formula	symmetry	theory	result
ZrC	R-3m	PBEsol	cell volume V (hexagonal axes, Z = 6) 197.3 Å³; volume per atom 16.45 Å³
CuAu-ordered GaInSb2	-	LDA	cell volume V 121.4 Å³; number of formula units Z 1
HfTiTe4	P2/c	rVV10	cell volume V 355.9 Å³; number of atoms in the cell 12
Re3P	I-42m	PBEsol	cell volume V 440.8 Å³; number of formula units Z 8; volume per atom 13.77 Å³
CaLu2O4	Fd-3m	PBEsol	cell volume V (56 atoms) 830.4 Å³; volume per atom 14.83 Å³
Mg2Ca2Sr2Sb3As	Cm	HSE06	cell volume V 614.4 Å³; number of formula units Z 2
ordered Hf0.5Ti0.5ZrO	Cm	r2SCAN	cell volume V (24 atoms) 358.1 Å³
B2 AlCo	Pm-3m	r2SCAN	cell volume V 22.76 Å³; number of formula units Z 1
Zn13Mn2Ta4	P4mm	r2SCAN	cell volume V (Z = 1) 285.6 Å³
Hf5C4S	R-3m	r2SCAN	cell volume V (hexagonal axes) 405.6 Å³; number of formula units Z 3
Sr4GaSi3	Pmm2	PBEsol	cell volume V (8 atoms) 221.0 Å³
NaAg2CuF6	P21/c	r2SCAN+U	cell volume V 255.8 Å³; number of formula units Z 2; volume per atom 12.79 Å³